compound; space group; system; functional; remark; result
orthorhombic Au5Pd6Mg; Immm; -; DFT-r2SCAN; -; "states at the Fermi level per eV per atom of its element (Pd 4d) 0.54; states at the Fermi level per eV per atom of its element (Au 5d) 0.16"
La2Ru2GeSi; P4mm; at 8 GPa; r²SCAN+SOC; -; theoretical band gap 0.0 eV
tetragonal NbZr4Te4; I4/m; -; DFT-r2SCAN; -; volume 25 Å³ per atom
tetragonal Ga2PtRh; P4/mmm; -; DFT-r2SCAN; -; "interband ε2 (3 eV) 13; interband ε2 (5 eV) 7.5"
La/InAs(110) contact; -; -; r²SCAN with HSE06 band edges; "this method failed a lab check: a barrier's change between two contacts on one III–V crystal; this method failed a lab check: a barrier's change between two nitrides or other such compounds on Si or Ge"; "electron barrier -0.62 eV; hole barrier 0.87 eV"
monoclinic Rh2BaSi9; C2/c; aluminum substitutional on silicon, at (0.13, 0.46, 0.39), Wyckoff 8f, defect E_form minimized over allowed chemical potentials; r²SCAN with HSE06 band edges; -; "formation energy with Fermi level at valence band top (charge 0) 0.89 eV; formation energy with Fermi level at valence band top (charge -1) 0.90 eV"
FePd2Pt6; P42/mnm; -; DFT-r2SCAN; -; "states at the Fermi level per eV per atom of its element (Fe 3d) 0.25; states at the Fermi level per eV per atom of its element (Pd 4d) 0.78; states at the Fermi level per eV per atom of its element (Pt 5d) 0.85"
Sc5Ni4Ir; P4/mmm; -; DFT-r2SCAN; -; energy of formation -0.6 eV per atom
tetragonal Sn2HgMgP4; I-4; lithium substitutional on magnesium, at the allowed chemical potentials that minimize its formation energy; r²SCAN+rVV10 with HSE06 band edges; -; "formation energy with Fermi level at valence band top (charge 0) 1.15 eV; formation energy with Fermi level at valence band top (charge -1) 1.18 eV"
amorphous Si0.44Al0.33Ca0.23O0.64N0.64; -; -; r²SCAN+rVV10; a learned potential made the glass; "mean Born charge (Al) 2.64 e; mean Born charge (Ca) 2.41 e; mean Born charge (N) -2.31 e; mean Born charge (O) -2.00 e; mean Born charge (Si) 3.06 e"
monoclinic V4MgO10; Pm; -; r²SCAN+U; -; energy of formation -2.5 eV per atom
tetragonal Ni4Co3; I4/mmm; -; PBEsol+DMFT; -; "largest lasting moment of a d shell in the paramagnet 1.041 μB; largest instantaneous moment of a d shell 1.662 μB; mass enhancement of the quasiparticles 2.318"
monolayer HfSe3 stacked on monolayer CdI2; -; -; r²SCAN+rVV10; -; "binding energy 12.39 meV/Å²; spacing 3.693 Å; interface dipole 0.01 eV"
tetragonal HgCu2SiS4; I-42m; conduction-band electrons; HSE06 with spin–orbit coupling; -; "Seebeck coefficient at 900 K (doping 1e+18 per cm³) -463 μV/K; Seebeck coefficient at 900 K (doping 1e+19 per cm³) -272 μV/K; Seebeck coefficient at 900 K (doping 1e+20 per cm³) -132 μV/K"
trigonal PdAg6F8; P-31m; -; r²SCAN shifted to the HSE06 gap; -; "theoretical onset above band gap 0.87 eV; onset of direct absorption at 10 per μm 3.69 eV; direct absorption at 589 nm 0.00 per μm; efficiency of an ideal solar cell 0.5 μm thick by direct absorption 6.0 %"
cubic ordered In0.75Al1.25O3; Ia-3d; -; DFT-r2SCAN; -; "mean phonon frequency (In) 153 cm-1; mean phonon frequency (Al) 460 cm-1; mean phonon frequency (O) 480 cm-1"
monoclinic In3Hg2CeCl6; C2/m; -; r²SCAN+U; -; "electrons per atom (filled shells, Ce 5d) 1.5; electrons per atom (filled shells, Ce 4f) 1.2; band centre from the Fermi level (filled shells, Ce 4f) -1.17 eV; electrons per atom (filled shells, Hg 5d) 9.9; band centre from the Fermi level (filled shells, Hg 5d) -7.30 eV; electrons per atom (filled shells, In 5s) 1.8"
Mn3OF5; P2/m; -; r²SCAN+U; -; "electrons per atom (filled shells, Mn 3d) 5.0; band centre from the valence band top (filled shells, Mn 3d) -3.31 eV; electrons per atom (filled shells, O 2p) 5.1; band centre from the valence band top (filled shells, O 2p) -3.62 eV; electrons per atom (filled shells, F 2p) 5.7; band centre from the valence band top (filled shells, F 2p) -5.69 eV"
monoclinic PaLi2I8; C2/m; -; r²SCAN+rVV10; -; "mean Bader charge (Li) 0.89 e; mean Bader charge (Pa) 2.13 e; mean Bader charge (I) -0.49 e"
MnPd3O8; R-3m; -; DFT-r2SCAN; -; "shear modulus 52.3 GPa; Young's modulus 133 GPa; Poisson ratio 0.27; density 5.57 g/cm³; hydrostatic bulk modulus 96.0 GPa; universal anisotropy index 0.59"
monoclinic Ho2Te4O11; C2/c; at 600 kelvin; DFT-r2SCAN; -; "median free path (heat carriers) 14 nm; median speed (heat carriers) 2.4 km/s; median lifetime (heat carriers) 5.7 ps"
bct In(101)/antifluorite K2Te(111) stack; -; -; r²SCAN+rVV10 with HSE06 band edges; this method failed a lab check: a barrier's change between two metals on one substrate; "electron barrier 0.851 eV; hole barrier 1.93 eV"
CsMnF4; P4/n; -; r²SCAN+U; -; "elastic constant (C11) 83.6 GPa; elastic constant (C12) 27.7 GPa; elastic constant (C13) 21.4 GPa; elastic constant (C33) 67.8 GPa; elastic constant (C44) 16.6 GPa; elastic constant (C66) 15.2 GPa"
rhombohedral Pt7Ni2Ca3; R-3m; -; DFT-r2SCAN; -; sizes of spin moments (with spin-orbit coupling, Ni) 0.57 μB